DFT (LDA) predicts that Ba2TiVS6 [P-3m1] has a unit cell volume (Z = 1) of 206.2 Å³.
PBE+U gives rhombohedral Ba4VRe2O12 (barium vanadium rhenium oxide) [R-3m, No. 166] a unit cell volume (hexagonal axes) of 806.0 Å³ and a number of formula units Z of 3.
DFT (LDA) predicts that Mg2Pb [Fm-3m] has a unit cell volume (12 atoms) of 307.3 Å³.
DFT-PBE predicts that cubic Ir [Fd-3m, No. 227] has a unit cell volume (24 atoms) of 375.0 Å³ and a volume per atom of 15.62 Å³.
MACE-MPA-0 (machine-learned potential) predicts that orthorhombic Zr-W-Mo-Al compound Zr2WMoAl12 [Pmmm, No. 47] has a unit cell volume of 253.5 Å³, a number of formula units Z of 1 and a volume per atom of 15.84 Å³.
HSE12 predicts that L12 TaCo3 [Pm-3m, No. 221] has a unit cell volume of 45.90 Å³ and a number of formula units Z of 1.
DFT-r2SCAN gives orthorhombic K5Te (potassium telluride) [Pmmn, No. 59] a unit cell volume of 738.8 Å³ and a number of formula units Z of 2.
HSE03 predicts that tetragonal Zr-V compound ZrV [P4/nmm, No. 129] has a unit cell volume (4 atoms) of 72.64 Å³ and a volume per atom of 18.16 Å³.
r²SCAN0+SOC gives triclinic SrAu2SiS3Se [P1, No. 1] a unit cell volume (8 atoms) of 198.3 Å³.
PET-MAD-S 1.6 (machine-learned potential) predicts that orthorhombic GeSiCSn [Pmm2, No. 25] (remark: doubtful: it relaxed to a cell whose proportions differ from the given one's by over 8%) has a unit cell volume of 72.31 Å³ and a number of atoms in the cell of 4.
optPBE-vdW gives orthorhombic SnPtS2Te2 [Imm2, No. 44] a unit cell volume (24 atoms) of 654.8 Å³.
DFT-r2SCAN gives Ni8H [P-3m1] a unit cell volume of 86.49 Å³, a number of atoms in the cell of 9 and a volume per atom of 9.610 Å³.
DFT-r2SCAN gives LiCd2P2 [I4/mmm] a unit cell volume of 210.4 Å³, a number of formula units Z of 2 and a volume per atom of 21.04 Å³.
MACE-MPA-0 (machine-learned potential) predicts that SrCo2Ga2 [P4/nmm] has a unit cell volume (10 atoms) of 178.0 Å³.
DFT-PBEsol gives trigonal Sn5Ge4Si3 [P3m1, No. 156] a unit cell volume of 319.6 Å³, a number of atoms in the cell of 12 and a volume per atom of 26.63 Å³.
r²SCAN+D3(BJ) predicts that SrMg2P2O8 [R-3] has a unit cell volume (hexagonal axes) of 429.7 Å³ and a number of formula units Z of 3.